Simulation summary

We ran DFT (r2SCAN) on Cr4Mn (space group I4/m) and found that its energy above hull is 35 meV/atom, its cohesive energy is 3.40 eV/atom, its states at Fermi level is 0.58 per eV per atom, its unenhanced Sommerfeld coefficient is 6.85 mJ/(mol K²) and its density is 6.50 g/cm³. When LiIr3O8 (space group P21/c) is calculated with DFT (r2SCAN), the energy above hull is 0.0 meV/atom, the cohesive energy is 4.83 eV/atom, the states at Fermi level is 0.39 per eV per atom, the unenhanced Sommerfeld coefficient is 11.0 mJ/(mol K²), the density is 9.50 g/cm³ and the formation energy with spin-orbit coupling is -1.055 eV/atom. We ran DFT (r2SCAN) on Y6PaO12 (space group R-3) and found that its energy above hull is 51 meV/atom, its cohesive energy is 7.20 eV/atom, its states at Fermi level is 0.56 per eV per atom, its unenhanced Sommerfeld coefficient is 25.1 mJ/(mol K²), its density is 5.88 g/cm³ and its formation energy with spin-orbit coupling is -3.776 eV/atom. When orthorhombic Ni5Zn3 (space group Cmmm, orthorhombic) is calculated with DFT (r2SCAN), the energy above hull is 28 meV/atom, the cohesive energy is 3.62 eV/atom, the states at Fermi level is 0.66 per eV per atom, the unenhanced Sommerfeld coefficient is 12.40 mJ/(mol K²) and the density is 9.01 g/cm³. We ran r²SCAN+rVV10 on monoclinic Rb2PaPuSe4 (space group P2/m, monoclinic) and found that its energy above hull is 8 meV/atom, its cohesive energy is 4.58 eV/atom, its states at Fermi level is 0.63 per eV per atom, its unenhanced Sommerfeld coefficient is 11.84 mJ/(mol K²), its density is 6.33 g/cm³ and its formation energy with spin-orbit coupling is -1.677 eV/atom. When orthorhombic Y3Zn3Sn2 (space group Cmcm, orthorhombic) is calculated with DFT (r2SCAN), the energy above hull is 77 meV/atom, the cohesive energy is 3.49 eV/atom, the states at Fermi level is 0.43 per eV per atom, the unenhanced Sommerfeld coefficient is 8.08 mJ/(mol K²), the density is 6.37 g/cm³ and the formation energy with spin-orbit coupling is -0.580 eV/atom. We ran DFT (r2SCAN) on Y6Ni2Cu (space group Immm) and found that its energy above hull is 33 meV/atom, its cohesive energy is 4.41 eV/atom, its states at Fermi level is 0.87 per eV per atom, its unenhanced Sommerfeld coefficient is 18.36 mJ/(mol K²) and its density is 5.44 g/cm³. When Y2ZnGa3 (space group Imm2) is calculated with DFT (r2SCAN), the energy above hull is 28 meV/atom, the cohesive energy is 3.74 eV/atom, the states at Fermi level is 0.49 per eV per atom, the unenhanced Sommerfeld coefficient is 6.84 mJ/(mol K²) and the density is 6.20 g/cm³. When orthorhombic ordered Ba0.5Sr0.5Zn2 (space group Immm, orthorhombic) is calculated with DFT (r2SCAN), the energy above hull is 18 meV/atom, the cohesive energy is 1.84 eV/atom, the states at Fermi level is 0.69 per eV per atom, the unenhanced Sommerfeld coefficient is 4.86 mJ/(mol K²) and the density is 5.05 g/cm³. We ran DFT (r2SCAN) on CaPt2Si (space group P6222) and found that its energy above hull is 12 meV/atom, its cohesive energy is 5.60 eV/atom, its states at Fermi level is 0.38 per eV per atom, its unenhanced Sommerfeld coefficient is 3.56 mJ/(mol K²), its density is 9.86 g/cm³ and its formation energy with spin-orbit coupling is -1.043 eV/atom. We ran r²SCAN+U+rVV10 on monoclinic CsTl2WBr8 (space group P2/m, monoclinic) and found that its energy above hull is 103 meV/atom, its states at Fermi level is 0.10 per eV per atom, its unenhanced Sommerfeld coefficient is 2.9 mJ/(mol K²), its density is 5.58 g/cm³ and its states at Fermi level with spin-orbit coupling is 0.11 per eV per atom. We ran DFT (r2SCAN) on NaIr2P2 (space group I4/mmm) and found that its energy above hull is 35 meV/atom, its cohesive energy is 5.05 eV/atom, its states at Fermi level is 0.22 per eV per atom, its unenhanced Sommerfeld coefficient is 2.55 mJ/(mol K²), its density is 8.53 g/cm³ and its formation energy with spin-orbit coupling is -0.607 eV/atom. When Ca2Ir2Ga3Sn (space group Cm) is calculated with DFT (r2SCAN), the energy above hull is 28 meV/atom, the cohesive energy is 4.43 eV/atom, the states at Fermi level is 0.45 per eV per atom, the unenhanced Sommerfeld coefficient is 8.56 mJ/(mol K²), the density is 8.21 g/cm³ and the formation energy with spin-orbit coupling is -0.643 eV/atom. When rhombohedral Ti3Fe8Sn (space group R3m, rhombohedral) is calculated with DFT (r2SCAN), the energy above hull is 0.0 meV/atom, the cohesive energy is 4.73 eV/atom, the states at Fermi level is 0.54 per eV per atom, the unenhanced Sommerfeld coefficient is 15.2 mJ/(mol K²), the density is 7.21 g/cm³ and the formation energy with spin-orbit coupling is -0.174 eV/atom. When triclinic FeNi7Rh2 (space group P-1, triclinic) is calculated with DFT (r2SCAN), the energy above hull is 16 meV/atom, the cohesive energy is 4.85 eV/atom, the states at Fermi level is 0.88 per eV per atom, the unenhanced Sommerfeld coefficient is 20.8 mJ/(mol K²) and the density is 9.75 g/cm³. When rhombohedral Ba4LuRe2O12 (space group R-3m, rhombohedral) is calculated with DFT (r2SCAN), the energy above hull is 0.0 meV/atom, the cohesive energy is 6.04 eV/atom, the states at Fermi level is 0.27 per eV per atom, the unenhanced Sommerfeld coefficient is 12.2 mJ/(mol K²), the density is 7.83 g/cm³ and the formation energy with spin-orbit coupling is -2.784 eV/atom.